At the SevenNet-0+D3(BJ) (machine-learned potential) level, rhombohedral LiLu2NbO6 (space group R3) shows an elastic modulus C44 of 48.56 GPa, a ν_VRH of 0.203, a vL (polycrystal) of 4.182 km s⁻¹, a transverse acoustic velocity vT in polycrystalline form of 2.554 km s⁻¹ and a Debye temperature derived from elastic moduli of 362.0 K.
At the r2SCAN+U level, monoclinic NiAu2GaO6 (space group C2/c) shows a phonon free energy at 50 K of 69 meV/atom, a phonon free energy at 100 K of 68 meV/atom, a phonon free energy at 200 K of 59 meV/atom, a phonon free energy at 298 K of 42 meV/atom, a phonon free energy at 600 K of -43 meV/atom and a phonon free energy at 1000 K of -211 meV/atom.